Computed values

Al5Zn4 [I4/mmm] by r²SCAN -> zz component of the Zn electric-field-gradient tensor in its principal axis system -0.41 ×10²¹ V/m², electric field gradient asymmetry η at the zinc nucleus 0.54, abs(CQ) for Zn 1.20 MHz, highest NQR transition frequency for Zn 0.341 MHz
ZnIr2B2 [I4/mmm], (001) facet, Zn termination above Ir and, on the other side, Ir termination above 2 B by r²SCAN -> surface energy γ̄ (mean of top and bottom surfaces) 2.17 J/m^2, mean direction-averaged surface stress (tensile positive) 2.7 N/m
Mn4WNb [F-43m], Nb_W (q = 0), 24-atom simulation cell by PBEsol+DMFT -> largest lasting magnetic moment of any d shell in the paramagnetic regime 0.767 μ_B, max. instantaneous d moment 2.172 μ_B
C30H24N4O2 [P1] by r2SCAN+rVV10 -> average Bader charge of C 0.14 e, average Bader charge of H 0.10 e, average Bader charge of O -1.21 e, average Bader charge of N -1.09 e